Computed values

| crystal | symmetry | case | method | remark | result |
|---|---|---|---|---|---|
| orthorhombic NbInSn | Cmcm, No. 63 | - | r2SCAN meta-GGA | - | formation energy -0.02 eV/atom |
| La3PbC | Pm-3m | - | r2SCAN meta-GGA | - | lightness in the CIE L*a*b* color space 72; CIELAB a* (+ red, − green) -3; yellowness (b*) -2; chroma C* 4 |
| hexagonal Zr<sub>2</sub>RuGa<sub>3</sub> | P6<sub>3</sub>/mmc, No. 194 | - | r2SCAN meta-GGA | - | 450 nm reflectance 47 %; 550 nm reflectance 49 %; 633 nm reflectance 53 %; 650 nm reflectance 54 % |
| orthorhombic Ni<sub>2</sub>AgAl | Fmmm, No. 69 | - | DFT (PBEsol) | - | volume 12.6 Å³ per atom |
| potassium bismuth fluoride (KBiF₆) | P312 | - | r2SCAN meta-GGA | doubtful: it relaxed to a cell whose proportions differ from the given one's by over 8% | frequency of the lowest Γ-point optical mode (negative values denote imaginary frequencies) 36.08 cm-1 |
| monoclinic Ti<sub>3</sub>SnO<sub>8</sub> | P2, No. 3 | - | r2SCAN meta-GGA | - | elastic modulus c<sub>11</sub> 321 GPa; elastic modulus c<sub>12</sub> 169 GPa; elastic modulus c<sub>13</sub> 175 GPa; elastic modulus c<sub>22</sub> 309 GPa; elastic modulus c<sub>23</sub> 136 GPa; elastic modulus c<sub>33</sub> 375 GPa |
| hexagonal K<sub>2</sub>Se<sub>2</sub> | P-62m, No. 189 | - | HSE06 + SOC | - | σ/τ (undoped, 900 K) 0.0010 ×10¹⁸ per Ω m s |
| chalcopyrite BeSnAs2 | I-42d | interstitial Sn | r²SCAN with HSE06 band edges | further charges may be stable | full width at half maximum of the emission band at room temperature for hole capture at charge +1 0.17 eV |